Computed values

Compound & Space group & Method & Result \\
\hline
Ni2Al3Si & I4/mmm & r2SCAN meta-GGA & cell volume (Z = 4) 359.8 Å³ \\
SrMgIn3 & I-4m2 & BEEF-vdW & cell volume (Z = 2) 296.0 Å³ \\
Pt5InSi & P4/mmm & TM & cell volume 109.7 Å³; number of formula units Z 1 \\
Zr2Ag & I4/mmm & rVV10 & cell volume 130.8 Å³; number of atoms in the cell 6 \\
Ba3Cd2As2F4 & I4/mmm & r²SCAN+rVV10 & cell volume 484.9 Å³; number of atoms in the cell 22; volume per atom 22.04 Å³ \\
Ca2P2Sr & #164 & r2SCAN meta-GGA & cell volume 143.2 Å³; number of formula units Z 1 \\
AgAlMg2Se4 & #121 & HSE06 hybrid DFT & cell volume 409.8 Å³; number of atoms in the cell 16 \\
MgPt2Ti & #123 & r2SCAN meta-GGA & cell volume (Z = 1) 61.84 Å³ \\